DFT results

r2SCAN shifted to the HSE06 gap with spin–orbit coupling gives AgHI₂ [Pccm] a direct absorption onset at α = 1 μm⁻¹ of 3.56 eV, a calculated absorption onset relative to the band gap of 0.19 eV, a direct absorption onset at α = 10 μm⁻¹ of 4.25 eV, a direct-transition absorption coefficient α(589 nm) of 0.00 per μm and a η_max of an ideal 0.5 μm thick solar cell (direct transitions only) of 1.3 %.

r2SCAN meta-GGA predicts that CuAgZn6 [P4/mmm] has a 400–700 nm absorption cross section per volume of a sphere in water in the small-particle limit of 8.7 μm²/μm³ and a 700–1350 nm absorption cross section per volume of a sphere in water in the small-particle limit of 3.6 μm²/μm³.

r2SCAN meta-GGA predicts that Pt substituting for Ni at the type-A NiSi₂(111)/Si(111) interface (1.95 × 10¹⁴ atoms per square centimeter) (remark: an idealized interface; this method failed its lab check) has a Schottky barrier height for electrons of 0.51 eV and a p-type SBH of 0.27 eV.

r2SCAN+rVV10 gives S₃Sc₂ [P3̄m1] an average QTAIM atomic volume of Sc of 10.2 Å^3 and an average QTAIM atomic volume of S of 29.1 Å^3.

r2SCAN meta-GGA predicts that Al₃Ga₂Ir₁₂Sc₆Sn [P4/mmm] has a magnetic moment per atom of 0.0 Bohr magnetons per atom.

r2SCAN with the coupling to phonons gives Cu2ZnS6 [Pnnm] (spin-orbit: if heavy) an electronic heat capacity coefficient calculated with r2SCAN, after any correction for spin-orbit interaction of 9.75 mJ/(mol K²).

DFT (PBEsol) predicts that NiAs-type CuSn [P6₃/mmc] has a basal-plane ρλ of 8.430 10⁻¹⁶ Ω m² and a c-axis resistivity–mean free path product of 10.04 10⁻¹⁶ Ω m².

r2SCAN+U gives AsClCoO₂ [P2₁/m] a magnitude of e²qQ/h at the As site of 184 MHz, a highest zero-field quadrupole resonance frequency of the As nuclei of 95.0 MHz, an electric field gradient Vzz at Cl of 5.91 ×10²¹ V/m², a ηQ(Cl) of 0.54, a magnitude of e²qQ/h at the Cl site of 11.7 MHz and a highest zero-field quadrupole resonance frequency of the Cl nuclei of 6.11 MHz.

r2SCAN+U gives CaCu₃O₁₂Re₄ [Im3̄] a calculated smallest valence-to-conduction band separation at the same k-point of 0.12 eV.

r2SCAN with HSE06 band edges gives scandium-site zirconium (Zr_Sc) in Bi₃O₆Sc [R3̄] (Wyckoff position 3b at (0, 0, 0.5), most favourable chemical potential limit for the defect) (remark: further charges may be stable) an E_f(q = +1, EF = E_VBM) of -1.95 eV.

r2SCAN+rVV10 with HSE06 band edges gives selenium-site fluorine (F_Se) in AgBi₂ClSe₃ [P2₁/m] (Wyckoff site 2e at 0.69, 0.25, 0.59, growth conditions giving the lowest defect formation energy) a defect formation energy with EF halfway between the VBM and CBM of 0.46 eV.

DFT-LDA gives AuBr₂ClK₄ [P2/m] a calculated minimum vertical band gap of 3.185 eV.